DFT results

When MgCu2(100) [Fd-3m] on NaF(100) [Fm-3m] is calculated with r2SCAN+rVV10, the minimum interfacial distance is 2.01 Å and the interfacial dipole is 1.94 eV.

When ScSe(100) [Fm-3m] on HfZrO4(101) [P-1] [baddeleyite (-101)] is calculated with r2SCAN+rVV10, the minimum interfacial distance is 2.01 Å and the interfacial dipole is 0.45 eV.

We ran r2SCAN+rVV10 on Pd(100) [Fm-3m] on LiOH(001) [P4/nmm] and found that its minimum interfacial distance is 2.25 Å and its interfacial dipole is 2.50 eV.

When WN(10-10) [P-6m2] on BaS(100) [Fm-3m] is calculated with r2SCAN+rVV10, the minimum interfacial distance is 2.40 Å and the interfacial dipole is 1.88 eV.

When Ag(100) [Fm-3m] on SrTiN2(001) [P4/nmm] is calculated with r2SCAN+rVV10, the minimum interfacial distance is 2.52 Å and the interfacial dipole is 2.19 eV.

We ran r2SCAN+rVV10 on WC(10-11) [P-6m2] on GeSb2Te4(0001) [R-3m] and found that its minimum interfacial distance is 2.74 Å.

When SiO2(01-11) [P3221] on NaHF2(01-12) [R-3m] is calculated with r2SCAN+rVV10, the minimum interfacial distance is 1.05 Å.

We ran r2SCAN+rVV10 on Sn(110) [I41/amd] on C(110) [Fd-3m], fit 3 and found that its minimum interfacial distance is 2.21 Å.

When Ag(111) [Fm-3m] on Al2Ge2O7(11-1) [C2/c] is calculated with r2SCAN+rVV10, the minimum interfacial distance is 2.39 Å and the interfacial dipole is -0.644 eV.

When Ag3Sn(100) [Pmmn] on InSb(110) [F-43m] is calculated with r2SCAN+rVV10, the minimum interfacial distance is 2.81 Å and the interfacial dipole is 0.23 eV.

When SiO2(100) [P41212] on GaP(110) [F-43m] is calculated with r2SCAN+rVV10, the minimum interfacial distance is 1.66 Å.

When P2O5(100) [Pnma] on SiO2(10-11) [P3221], fit 2 is calculated with r2SCAN+rVV10, the minimum interfacial distance is 1.67 Å.

We ran r2SCAN+rVV10 on ZrRu(100) [Pm-3m] on In2O3(100) [Ia-3] and found that its minimum interfacial distance is 1.99 Å.

We ran r2SCAN+rVV10 on Pt6Si5(001) [P21/m] on HfS3(001) [P21/m] and found that its minimum interfacial distance is 2.33 Å and its interfacial dipole is 0.43 eV.

We ran r2SCAN+rVV10 on VP(10-10) [P63/mmc] on Ba2OTe(001) [P4/nmm] and found that its minimum interfacial distance is 2.99 Å and its interfacial dipole is 1.34 eV.

When P3221 SiO2(10-10) on R-3c Al2O3(01-12) is calculated with r2SCAN+rVV10, the minimum interfacial distance is 1.64 Å.

When LaYO3(100) [Pnma] on AlGaAs2(001) [P-4m2] [zincblende (100)] is calculated with r2SCAN+rVV10, the minimum interfacial distance is 1.87 Å.

When LaAlO3(01-12) [R-3c] on AlGa3N4(010) [Cm] [wurtzite (11-20)], fit 2 is calculated with r2SCAN+rVV10, the minimum interfacial distance is 1.79 Å.

We ran r2SCAN+rVV10 on LaMg2(110) [Fd-3m] on Bi4Si3O12(110) [I-43d] and found that its minimum interfacial distance is 1.90 Å and its interfacial dipole is -0.67 eV.

When TaSi2(10-10) [P6422] on Pb3O4(100) [Pbam] is calculated with r2SCAN+rVV10, the minimum interfacial distance is 1.68 Å and the interfacial dipole is -0.84 eV.

When Ag(100) [Fm-3m] on BaZnOS(010) [Cmcm] is calculated with r2SCAN+rVV10, the minimum interfacial distance is 2.69 Å and the interfacial dipole is 0.677 eV.

We ran r2SCAN+rVV10 on Ni(111) [Fm-3m] on GeS(100) [Pnma] and found that its minimum interfacial distance is 2.29 Å and its interfacial dipole is 0.82 eV.

When InPO4(011) [Cmcm] on CdP2(100) [Pna21] is calculated with r2SCAN+rVV10, the minimum interfacial distance is 2.19 Å.

We ran r2SCAN+rVV10 on I4/mmm MoSi2(110) on R-3 MgTiO3(0001) and found that its minimum interfacial distance is 2.66 Å and its interfacial dipole is 0.853 eV.